Computed values

AuCu3-type Sn3Y in Pm-3m, no. 221
functional: DFT (PBEsol)
remark: without LO-TO splitting
highest zone-center phonon frequency: 152 cm⁻¹

FeNi5 intermetallic in C2/m, no. 12
functional: r2SCAN meta-GGA
states at the Fermi level per eV per atom of its element (Fe 3d): 0.49
states at the Fermi level per eV per atom of its element (Ni 3d): 0.84

ZrTi2O6 (zirconium titanium oxide) in Cm, no. 8
functional: r2SCAN shifted to the HSE06 gap
refractive index at long wavelengths: 2.20
electronic permittivity: 4.84
refractive index at 589 nm: 2.26
birefringence at long wavelengths: 0.068
birefringence at 589 nm: 0.077
Abbe number: 27

Zn4HgO5 in I4/m
functional: DFT (PBEsol)
remark: without LO-TO splitting
highest zone-center phonon frequency: 542 cm⁻¹

Ti12In3Ga intermetallic in P4/mmm, no. 123
functional: r2SCAN meta-GGA
shear modulus: 38.4 GPa
Young's modulus: 102 GPa
Poisson ratio: 0.33
density: 5.63 g/cm³
hydrostatic bulk modulus: 102 GPa
universal anisotropy index: 7.9

V2MoO8 (vanadium molybdenum oxide) in C2/m, no. 12
functional: r2SCAN meta-GGA
shear modulus: 81 GPa
Young's modulus: 209 GPa

Cd5OS4 in I-4m2, no. 119, electrons as charge carriers
functional: HSE06 with spin–orbit coupling
Seebeck coefficient at 900 K (doping 1e+18 per cm³): -414 μV/K
Seebeck coefficient at 900 K (doping 1e+19 per cm³): -224 μV/K
Seebeck coefficient at 900 K (doping 1e+20 per cm³): -78 μV/K

CaS3 (calcium sulfide) in Aea2, no. 41, biaxially strained by -1.5% in the (001) plane
functional: r2SCAN+D3(BJ)-ATM
remark: doubtful
mean electronic relative permittivity: 5.720
long-wavelength refractive index (mean over directions): 2.392

Y2MgRh5B2 (yttrium magnesium rhodium boride) in P4/mbm, no. 127
functional: r2SCAN meta-GGA
permittivity at 633 nm (ε1): 0.67
permittivity at 633 nm (ε2): 20

Hf6SnSb (hafnium tin antimonide) in Pm-3, no. 200
functional: r2SCAN meta-GGA
remark: metallic, and in good metals electrons carry most of the heat
bulk over shear modulus: 3.16
longitudinal sound speed: 3.63 km/s
transverse sound speed: 1.71 km/s
mean sound speed: 1.93 km/s
Debye temperature: 206 K
minimum lattice thermal conductivity: 0.51 W/(m K)

hexagonal BN(0001)/hexagonal Si3N4(0001) interface, fit 2
functional: r2SCAN+rVV10
work of separation: 0.418 J/m²
shortest distance across: 1.67 Å
interface dipole: 0.154 eV

CdAg2SiSSe3 in Cm, no. 8, biaxially strained by +1% in the (001) plane
functional: HSE06 hybrid DFT
lowest optical phonon at the zone centre (negative if imaginary): 36.31 cm⁻¹

Ba5Y8Ni4O21 (barium yttrium nickel oxide) in I4/m, no. 87
functional: r2SCAN+U
magnetisation: 0.087 T

Sn3Se2S in P-3m1
functional: r2SCAN+rVV10
formation energy: -0.43 eV per atom

TaCo2Al in Fm-3m, -0.75% uniaxial strain along [110]
functional: SevenNet-0 (machine-learned potential)
volume: 13.2 Å³ per atom

NdZn3Pb intermetallic in I4mm, no. 107
functional: r2SCAN meta-GGA
density: 8.56 g/cm³
energy above competing phases: 69 meV/atom
states at Fermi level: 0.22 per eV per atom